According to r2SCAN, MgTiN2 (R-3m, #166) has a volume of the conventional unit cell (hexagonal axes) of 117.2 Å³ and a number of atoms in the cell of 12. At the MACE-MPA-0 (machine-learned potential) level, CaZn3O4 (Amm2, #38) shows a volume of the conventional unit cell of 219.6 Å³ and a number of formula units Z of 2. According to r2SCAN, PdSe2 (C2/c, #15) has a unit-cell volume (Z = 4) of 252.1 Å³. At the r2SCAN level, VCr3Pt12 (P4/mmm) shows a unit cell volume (16 atoms) of 236.5 Å³. According to HSE06+D3, Li3SbS4 (Pmn21, #31) has a cell volume of 326.2 Å³ and a number of formula units Z of 2. According to r2SCAN+rVV10, Lu2PdZnO6 (R-3) has a cell volume (hexagonal axes, 30 atoms) of 344.4 Å³. According to BLYP, cubic Laves phase NbCo2 has a unit cell volume (24 atoms) of 316.6 Å³. According to optB88-vdW, ZrMoN (P4/nmm, #129) has a volume of the unit cell (Z = 2) of 81.39 Å³. According to WC, ScInPbBr6 (P312, #149) has a cell volume of 302.9 Å³ and a number of formula units Z of 1. At the PBE level, Mg4Sn3SiN8 (P3m1, #156) shows a cell volume of 216.0 Å³ and a number of formula units Z of 1. According to r2SCAN, RbHg(OCN)3 (Pnma, #62) has a cell volume (Z = 4) of 771.8 Å³ and a volume per atom of 17.54 Å³. According to PET-OMat-S (machine-learned potential), VPt3 (Pm-3m, #221) has a volume of the conventional unit cell (4 atoms) of 60.10 Å³ and a volume per atom of 15.02 Å³. At the r2SCANh level, Ga15AlAs12P4 (R3m) shows a unit-cell volume (hexagonal axes) of 2108 Å³ and a number of formula units Z of 3. According to r2SCAN, Ti2CoNi (Fm-3m) has a unit cell volume of 214.6 Å³ and a number of formula units Z of 4. At the r2SCAN level, Na4InPu3S8 (R-3m) shows a unit cell volume (hexagonal axes) of 1114 Å³ and a number of atoms in the cell of 48. According to PBEsol, HfTiO4 (I-4m2, #119) (remark: doubtful: two programs disagree under PBEsol) has a conventional cell volume (12 atoms) of 152.4 Å³. At the PET-MAD-S 1.6 (machine-learned potential) level, CdPtAs2 (R3m) shows a unit-cell volume (hexagonal axes) of 292.7 Å³ and a number of atoms in the cell of 12. According to RPBE, InGaS2 (P4/mmm, #123) has a cell volume V of 87.40 Å³ and a number of formula units Z of 1. At the HSE06 level, Ba3SnO5 (P4/ncc, #130) shows a cell volume (Z = 4) of 716.8 Å³. According to r2SCAN, K2NiCoH6 (P-3m1, #164) has a unit cell volume of 123.7 Å³ and a number of atoms in the cell of 10. According to r2SCAN, NaGeP (P63mc) has a unit cell volume of 129.0 Å³ and a number of formula units Z of 2. At the GFN1-xTB (tight binding) level, SiGe (P-3m1, #164) shows a volume of the conventional unit cell of 92.24 Å³, a number of formula units Z of 2 and a volume per atom of 23.06 Å³. At the PET-MAD-S 1.6 (machine-learned potential) level, W2Mo (Fmmm, #69) shows a unit-cell volume of 190.7 Å³ and a number of atoms in the cell of 12. According to WC, LaCoNiB2 (I-4m2, #119) has a unit cell volume (10 atoms) of 129.2 Å³.